Q: What does r2SCAN give for Hf2NiN (space group Cmcm)?
A: The unit cell volume is 223.0 Å³ and the number of atoms in the cell is 16.

Task: estimate the PBE result for tetragonal Nb5Ge3.
Answer: unit cell volume (32 atoms) 539.2 Å³

Task: estimate the r2SCAN result for Ti4CN3 (space group Pmmm).
Answer: unit cell volume 154.1 Å³ and number of formula units Z 2

Task: estimate the r2SCAN result for RbKLiSb (space group P-6m2).
Answer: unit cell volume 290.8 Å³, number of formula units Z 2 and volume per atom 36.35 Å³

Task: estimate the PET-OMat-S (machine-learned potential) result for TaWCu6 (space group P4/mmm).
Answer: unit cell volume 108.5 Å³ and number of formula units Z 1

Q: What does PET-OMat-S (machine-learned potential) give for In2GaAlN4 (space group P-42m)?
A: The unit cell volume (8 atoms) is 107.7 Å³.

Q: What does PBEsol give for NaTlIn2Cl4 (space group P2/m)?
A: The unit cell volume (Z = 1) is 232.7 Å³ and the volume per atom is 29.09 Å³.

Task: estimate the PET-MAD-S 1.6+D3(BJ) (machine-learned potential) result for InAl4As2Sb3 (space group Cm).
Answer: unit cell volume 543.0 Å³ and number of formula units Z 2

Q: What does SevenNet-l3i5 (machine-learned potential) give for CrRu2In (space group R-3m) (remark: not the ground state)?
A: The unit cell volume (hexagonal axes, Z = 3) is 181.7 Å³.

Q: What does r2SCAN give for sodium hexafluoroaluminate (space group R3)?
A: The unit cell volume (hexagonal axes) is 357.0 Å³ and the number of atoms in the cell is 30.

Q: What does r2SCAN give for zinc blende copper(I) iodide?
A: The unit cell volume (Z = 4) is 218.1 Å³ and the volume per atom is 27.26 Å³.

Task: estimate the PBEsol+SOC result for NaTl-type LiIn.
Answer: unit cell volume 310.9 Å³ and number of atoms in the cell 16

Task: estimate the SCAN result for Sc3InO6 (space group Pc).
Answer: unit cell volume (Z = 2) 231.7 Å³

Q: What does r2SCAN give for tantalum disilicide (space group Cmcm)?
A: The unit cell volume (12 atoms) is 178.9 Å³.

Task: estimate the PET-OMat-S (machine-learned potential) result for KGeBi (space group P63mc).
Answer: unit cell volume 214.0 Å³ and number of formula units Z 2

Q: What does PET-OMAD-S (machine-learned potential) give for Ga4Al2As3P3 (space group C2)?
A: The unit cell volume (24 atoms) is 514.8 Å³.

Q: What does SevenNet-0 (machine-learned potential) give for Li3AlGa2O6 (space group C2/m)?
A: The unit cell volume is 213.5 Å³ and the number of formula units Z is 2.

Q: What does r2SCAN give for CuTePSe (space group R3m)?
A: The unit cell volume (hexagonal axes) is 290.7 Å³, the number of formula units Z is 3 and the volume per atom is 24.22 Å³.

Task: estimate the r2SCAN+rVV10 result for titanium trisulfide (space group P21/m).
Answer: unit cell volume (Z = 2) 148.6 Å³

Q: What does vdW-DF2 give for haydeeite (Cu3Mg(OH)6Cl2)?
A: The unit cell volume (Z = 1) is 212.4 Å³.

Task: estimate the MACE-MPA-0+D3(BJ) (machine-learned potential) result for CsYCdSe3 (space group Cmcm).
Answer: unit cell volume 738.4 Å³ and number of atoms in the cell 24

Task: estimate the r2SCAN result for MoRuB4 (space group Pmma).
Answer: unit cell volume (Z = 2) 109.4 Å³

Q: What does LDA give for Sn3Si2Ge (space group Cm)?
A: The unit cell volume (12 atoms) is 313.6 Å³ and the volume per atom is 26.13 Å³.

Task: estimate the SCAN result for In4PTe3 (space group Pm-3m).
Answer: unit cell volume 220.1 Å³, number of formula units Z 1 and volume per atom 27.51 Å³